Simulation summary

We ran r2SCAN+DMFT at 600 K with J = 0.7 eV and a fixed double counting, paramagnetic on FeCoAl2 (No. 123) (j: 0.7, double counting: fixed, bands: r2scan, kelvin: 600) and found that its paramagnetic DMFT band gap is 0.0 eV, its largest dynamically screened local magnetic moment along a single axis in the paramagnetic phase (DMFT) is 0.87 μ_B and its largest instantaneous local magnetic moment along one axis from DMFT is 1.75 μ_B.

We ran r2SCAN+DMFT at 600 K with U = 5.3 eV, no U on the anions and a fixed double counting, paramagnetic on Ti11MnO4 (No. 194) (u: 5.3, double counting: fixed, bands: r2scan, kelvin: 600) and found that its paramagnetic DMFT band gap is 0.0 eV, its largest dynamically screened local magnetic moment along a single axis in the paramagnetic phase (DMFT) is 2.02 μ_B and its largest instantaneous local magnetic moment along one axis from DMFT is 2.78 μ_B.

We ran r2SCAN+DMFT at 600 K with a fixed double counting, paramagnetic on Ti3WC4 (I4/mmm) and found that its paramagnetic DMFT band gap is 0.0 eV, its m*/m_DFT from DMFT is 1.05, its γ_DMFT per f.u. is 5.4 mJ/(mol K²), its largest instantaneous local magnetic moment along one axis from DMFT is 1.48 μ_B and its largest dynamically screened local magnetic moment along a single axis in the paramagnetic phase (DMFT) is 0.00 μ_B.

We ran PBEsol+DMFT at 600 K with a fixed double counting, paramagnetic on TiAu2 (No. 139) and found that its paramagnetic DMFT band gap is 0.0 eV, its m*/m_DFT from DMFT is 1.49, its γ_DMFT per f.u. is 6.9 mJ/(mol K²), its largest instantaneous local magnetic moment along one axis from DMFT is 1.69 μ_B and its largest dynamically screened local magnetic moment along a single axis in the paramagnetic phase (DMFT) is 0.42 μ_B.

When Cs6Ti7Te14 (No. 148) (double counting: fixed, bands: r2scan, kelvin: 600) is calculated with r2SCAN+DMFT at 600 K with a fixed double counting, paramagnetic, the paramagnetic DMFT band gap is 0.0 eV, the largest dynamically screened local magnetic moment along a single axis in the paramagnetic phase (DMFT) is 0.76 μ_B and the largest instantaneous local magnetic moment along one axis from DMFT is 1.59 μ_B.

We ran r2SCAN+DMFT at 600 K with a fixed double counting, paramagnetic on LiScMg2Cr4Si4 (No. 99) (double counting: fixed, bands: r2scan, kelvin: 600) and found that its paramagnetic DMFT band gap is 0.0 eV.

When Mg3Ti2VN6 (No. 12) (double counting: fixed, bands: pbesol, kelvin: 600) is calculated with PBEsol+DMFT at 600 K with a fixed double counting, paramagnetic, the paramagnetic DMFT band gap is 0.0 eV, the m*/m_DFT from DMFT is 1.87, the γ_DMFT per f.u. is 26.3 mJ/(mol K²), the largest dynamically screened local magnetic moment along a single axis in the paramagnetic phase (DMFT) is 0.73 μ_B and the largest instantaneous local magnetic moment along one axis from DMFT is 1.69 μ_B.

We ran r2SCAN+DMFT at 600 K with a fixed double counting, paramagnetic on Y2CoRu2 (No. 64) (double counting: fixed, bands: r2scan, kelvin: 600) and found that its paramagnetic DMFT band gap is 0.0 eV, its largest dynamically screened local magnetic moment along a single axis in the paramagnetic phase (DMFT) is 0.70 μ_B and its largest instantaneous local magnetic moment along one axis from DMFT is 1.55 μ_B.

We ran PBEsol+DMFT at 600 K with a fixed double counting, paramagnetic on FeCo3Ge (Cmcm) and found that its paramagnetic DMFT band gap is 0.0 eV, its largest instantaneous local magnetic moment along one axis from DMFT is 2.73 μ_B and its largest dynamically screened local magnetic moment along a single axis in the paramagnetic phase (DMFT) is 2.51 μ_B.

When Ni6PtGa (P4/mmm) (double counting: fixed, bands: pbesol, kelvin: 600) is calculated with PBEsol+DMFT at 600 K with a fixed double counting, paramagnetic, the paramagnetic DMFT band gap is 0.0 eV, the m*/m_DFT from DMFT is 1.84, the γ_DMFT per f.u. is 71.3 mJ/(mol K²), the largest dynamically screened local magnetic moment along a single axis in the paramagnetic phase (DMFT) is 0.27 μ_B and the largest instantaneous local magnetic moment along one axis from DMFT is 1.05 μ_B.

When Zr2CoGe2 (No. 12) is calculated with PBEsol+DMFT at 600 K with a fixed double counting, paramagnetic, the paramagnetic DMFT band gap is 0.0 eV, the m*/m_DFT from DMFT is 1.28, the γ_DMFT per f.u. is 9.6 mJ/(mol K²), the largest instantaneous local magnetic moment along one axis from DMFT is 1.42 μ_B and the largest dynamically screened local magnetic moment along a single axis in the paramagnetic phase (DMFT) is 0.28 μ_B.

When La6Ni23 (No. 225) (double counting: fixed, bands: r2scan, kelvin: 600) is calculated with r2SCAN+DMFT at 600 K with a fixed double counting, paramagnetic, the paramagnetic DMFT band gap is 0.0 eV, the m*/m_DFT from DMFT is 1.50, the γ_DMFT per f.u. is 166.1 mJ/(mol K²), the largest dynamically screened local magnetic moment along a single axis in the paramagnetic phase (DMFT) is 0.25 μ_B and the largest instantaneous local magnetic moment along one axis from DMFT is 1.02 μ_B.